r2SCAN gives Zr2VPt9 in P4/mmm a plasma frequency of 2.87 eV, a square root of the mean-square Fermi velocity of 3.64 ×10⁵ m/s, a figure of merit ρ_0λ of 25.9 ×10⁻¹⁶ Ω m², a ħω_p,min of 2.42 eV, a highest plasma frequency ω_p in any direction of 3.08 eV and an electrical resistivity times electron mean free path (ρ·λ) for transport along the best axis of 23.3 ×10⁻¹⁶ Ω m².

HSE06+SOC predicts that holes in BaCu2GeS4 in P3121 has a Seebeck coefficient S at T = 900 K and doping concentration 1e+18 cm⁻³ of 684 μV K⁻¹, a Seebeck coefficient S at T = 900 K and doping concentration 1e+19 cm⁻³ of 486 μV K⁻¹, a Seebeck coefficient S at T = 900 K and doping concentration 1e+20 cm⁻³ of 292 μV K⁻¹ and a Seebeck coefficient S at T = 900 K and doping concentration 1e+21 cm⁻³ of 129 μV K⁻¹.

r2SCAN predicts that Ga2AlN3 in I-4m2 (-1.6% uniaxial strain along [110]) has a lowest zone-center optical phonon frequency (negative if imaginary) of 176.9 cm-1, a directionally averaged lattice thermal conductivity κ_L at room temperature of 126.8 W/m-K, an in-plane (⊥ c) lattice thermal conductivity at room temperature of 145.9 W/m-K and an average lattice thermal conductivity of the isotopically pure crystal at room temperature of 139.6 W/m-K.

r²SCAN+U predicts that LiTlNpBr₅ in C2/c has a saturation magnetisation μ_0M_s of 0.16 T.